Computed values

1. tetragonal Sn₄Au₃CuSr₂ [No. 115]: r2SCAN Sn 5p PDOS per atom integrated over occupied states 3.2, tin 5p band centre (filled states only, Fermi level at zero) -2.92 eV
2. cubic Rh₃TmC [No. 221], hole carriers: HSE06 Seebeck coefficient α for a doping density of 1e+18/cm³ at 900 K 9 μV/K, Seebeck coefficient α for a doping density of 1e+19/cm³ at 900 K 10 μV/K, Seebeck coefficient α for a doping density of 1e+20/cm³ at 900 K 16 μV/K, Seebeck coefficient α for a doping density of 1e+21/cm³ at 900 K 77 μV/K
3. amorphous 90.1TiO₂–9.9La₂O₃ (mol%): r2SCAN+rVV10 (remark: a learned potential made the glass) density ρ 4.54 g/cc
4. ZnPd₂Fe, (110)-oriented film, ≈8-Å-thick layer: TM DOS within ~0.2 eV of EF 0.577 states/eV per atom, degree of spin polarisation around EF -56.70 %, largest single-site spin moment (m_max) 3.166 μ_B
5. Nb (110) on a ZrN (001) substrate: r2SCAN+rVV10 ideal work of separation 3.17 J m⁻², adhesion work (no more than twice the surface energy of the metal) 3.17 J m⁻², θc 74 deg, interfacial separation 2.21 Å
6. monoclinic Cu₂P₇ [No. 12]: r2SCAN theoretical bandgap energy 0.8 eV
7. hexagonal Cs₂C₉ [No. 191], (0001) surface plane: r2SCAN+rVV10 surface energy 0.2 J m⁻²
8. cubic Au₄LaAs [No. 216]: r2SCAN g(EF) 0.052 per eV per atom
9. 3R-molybdenum diselenide [No. 160], for T = 600 K: r2SCAN+rVV10 median heat-carrier speed in the least thermally conductive direction 1.3 km/s, median relaxation time of heat-carrying phonons along the lowest-κ direction 53 ps
10. NbCrNi14 [P4/mmm], neutral Nb-on-Ni antisite (site 5 of 5), 32-atom cell: BEEF-vdW DOS within ~0.4 eV of EF 1.301 states/eV per atom, degree of spin polarisation around EF 4.06 %, largest single-site spin moment (m_max) 1.759 μ_B
11. amorphous 48.8Al₂O₃–27.2MgO–11.2B₂O₃–12.8SiO₂ (mol%): r2SCAN+rVV10 (remark: a learned potential made the glass) cv (harmonic, 500 K) 1.05 J/g·K, cv (harmonic, 600 K) 1.11 J/g·K
12. trigonal Lu₃C₂ [No. 164]: PET-MAD-S 1.6 (machine-learned potential) E_form -0.5 eV per atom
13. rhombohedral krypton [No. 166]: r2SCAN (remark: doubtful: it includes the strain energy of another functional's geometry) E − E_fcc 0.82 meV per atom
14. trigonal SrBa₃Te₂O₉ [No. 164]: r2SCAN bulk modulus 104 GPa
15. tetragonal AlTc₂Pa [No. 123]: r2SCAN plasma frequency 5.70 eV, root-mean-square Fermi velocity 5.09 ×10⁵ m/s, λ × ρ0 8.51 ×10⁻¹⁶ Ω m², minimum plasma frequency 4.97 eV, ħω_p (max) 6.92 eV, resistivity scaling figure of merit ρλ for the best axis 6.32 ×10⁻¹⁶ Ω m²
16. W3Nb [Ama2]: PBEsol+DMFT max. long-lived d moment (PM state) 0.076 μ_B, maximum equal-time d-shell moment 1.703 μ_B, mass enhancement m*/m 1.020